First-principles data

C11H8ClN3O in P-1 | hybrid DFT (HSE06) | theoretical least direct gap 3.24 eV | theoretical band gap with spin-orbit coupling 3.17 eV
Ag4PbP10 in R3m | DFT (r2SCAN) | electrons per atom (filled shells, P 3p) 3.6 | band centre from the valence band top (filled shells, P 3p) -4.24 eV
CoHf3S6 in R-3 | DFT (r2SCAN) | magnetisation 0.11 T | spin polarisation at Fermi level -13 %
NbFeSb (niobium iron antimonide) in F-43m, electron transport | HSE06+SOC | Seebeck coefficient at 600 K (doping 1e+18 per cm³) -548 μV/K | Seebeck coefficient at 600 K (doping 1e+19 per cm³) -352 μV/K | Seebeck coefficient at 600 K (doping 1e+20 per cm³) -169 μV/K | Seebeck coefficient at 600 K (doping 1e+21 per cm³) -57 μV/K
Ca4AsPO in I4mm, sulfur incorporated on the phosphorus sublattice, growth conditions giving the lowest defect formation energy | r²SCAN with HSE06 band edges (remark: further charges may be stable) | formation energy with Fermi level at valence band top (charge +1) -1.06 eV | formation energy with Fermi level at valence band top (charge 0) 0.96 eV
AmAt3 in R-3 | r²SCAN+rVV10 | volume 46 Å³/atom
hexagonal GaS(0001)/cubic Ge(111) | r²SCAN+rVV10 | work of separation 0.373 J/m² | shortest distance across 3.25 Å | interface dipole -0.454 eV
NaNO in P2_1/c | r²SCAN+rVV10 | bulk modulus 50 GPa
Mn2Pd5Zn (041) surface in Pbam | DFT (r2SCAN) | surface energy 1.6 J/m2
BaGe in I41/amd | DFT (r2SCAN) | mean Bader charge (Ba) 1.16 e | mean Bader charge (Ge) -1.16 e
SrTh2Te5 in I4/mcm | Slack's formula on r²SCAN+rVV10's elastic constants | lattice thermal conductivity at 300 K by Slack's formula 1.6 W/(m K)
CuMnPtS4 in Imma | DFT (r2SCAN) | net moment 0.0 μB/atom
NdZn2 in Imma | DFT (r2SCAN) | states at the Fermi level per eV per atom of its element (Nd 5d) 1.47 | states at the Fermi level per eV per atom of its element (Zn 3d) 0.014
GeSi11 in Pmm2 | DFT (LDA) | volume 20 Å³/atom
Al4SbP3 in P2_1, lattice fixed to that of Al4SbAs3 | DFT (PBEsol) | theoretical band gap 0.4 eV
Rb2CuVS4 in Fddd, structure relaxed with r2SCAN+rVV10 | G₀W₀@r²SCAN | theoretical least direct gap 2.77 eV